compound	symmetry	method	temperature coefficient of resistivity at 300 K [% per K]	electrical resistivity at 77 K [uOhm cm]	ρ_wire (8 nm, 300 K, best of three axes) [uOhm cm]	current-weighted average electron MFP ⟨ℓ⟩ at 300 K [nm]	Drude relaxation time at 300 K [fs]	electron thermal conductivity ke at 300 K (WF law) [W/mK]
YRh3Si2	Imma	r2SCAN meta-GGA	0.37	3.9	26	17	28	32
indium telluride In₃Te₄	R3̄m	PBEsol with spin–orbit coupling	0.34	12	78	7.6	8.7	14